Task: estimate the r2SCAN result for orthorhombic Y2GaSnGe (No. 59).
Answer: energy above hull 69 meV/atom, cohesive energy 4.39 eV/atom, states at Fermi level 0.44 per eV per atom, unenhanced Sommerfeld coefficient 5.20 mJ/(mol K²), density 6.27 g/cm³ and formation energy with spin-orbit coupling -0.745 eV/atom

Q: What does r2SCAN give for monoclinic ordered CuSe0.5S1.5 (No. 6)?
A: The energy above hull is 34 meV/atom, the cohesive energy is 3.36 eV/atom, the states at Fermi level is 0.44 per eV per atom, the unenhanced Sommerfeld coefficient is 3.09 mJ/(mol K²) and the density is 4.87 g/cm³.

Task: estimate the r2SCAN result for orthorhombic ScCuAl (No. 74).
Answer: energy above hull 35 meV/atom, cohesive energy 4.30 eV/atom, states at Fermi level 0.77 per eV per atom, unenhanced Sommerfeld coefficient 5.46 mJ/(mol K²) and density 4.64 g/cm³

Q: What does r2SCAN give for hexagonal YbGa2 (No. 194)?
A: The energy above hull is 0.0 meV/atom, the cohesive energy is 3.24 eV/atom, the states at Fermi level is 0.29 per eV per atom, the unenhanced Sommerfeld coefficient is 2.07 mJ/(mol K²), the density is 8.61 g/cm³ and the formation energy with spin-orbit coupling is -0.671 eV/atom.